Calculated properties

Formula  Symmetry  Functional  Result
C18H17NO4  P2_1, No. 4  r2SCAN+rVV10  hole mass (along a) 3.5 m_e; hole mass (along b) 10 m_e
CaScMo2O8  I-4, No. 82  r2SCAN+U  hole mass (along c) 27 m_e
KCaCd2F8  Pmmm  r2SCAN meta-GGA  hole mass (along b) 2.9 m_e; hole mass (along a) 4.2 m_e
RbHg2InS4  I222, No. 23  r2SCAN+rVV10  hole mass (along b) 1.4 m_e; hole mass (along a) 2.0 m_e; hole mass (along c) 6.1 m_e